Within DFT (r2SCAN), Ga$_8$Ni$_3$Sr$_3$ (space group Immm) is found to have a CIE L* of 78, a CIELAB red-green coordinate a* of 1, a b* value of 4 and a C* value in CIELAB color space of 4.